Computed values

According to r²SCAN, Y5IrPd2 (space group Pbam, No. 55) has a wavelength of the reflectance dip of 460 nm and a minimum reflectance of the dip of 34 %. At the r²SCAN level, SrGaSn (space group P-6m2, No. 187) shows a wavelength of the reflectance dip of 680 nm and a minimum reflectance of the dip of 32 %. According to r²SCAN, Hf2VZn (space group P4/mmm, No. 123) has a wavelength of the reflectance dip of 480 nm and a minimum reflectance of the dip of 46 %. According to r²SCAN, Y3Ge2 (space group P4/mbm, No. 127) has a wavelength of the reflectance dip of 680 nm and a minimum reflectance of the dip of 42 %. According to r²SCAN, TaZnAl4 (space group Pmmm, No. 47) has a wavelength of the reflectance dip of 670 nm and a minimum reflectance of the dip of 60 %. According to r²SCAN, LaPdP (space group P63/mmc, No. 194) has a wavelength of the reflectance dip of 420 nm and a minimum reflectance of the dip of 37 %. According to r²SCAN, Y3Au4Si4 (space group Immm, No. 71) has a wavelength of the reflectance dip of 470 nm and a minimum reflectance of the dip of 39 %. At the r²SCAN level, Sc2PdZn (space group Fm-3m, No. 225) shows a wavelength of the reflectance dip of 530 nm and a minimum reflectance of the dip of 27 %.